CSe2 [P42/mnm], at 3 GPa, started as P41212 / r2SCAN+rVV10 (remark: doubtful: it includes the strain energy of another functional's geometry) / enthalpy relative to the P42/mnm phase -1.91 meV per atom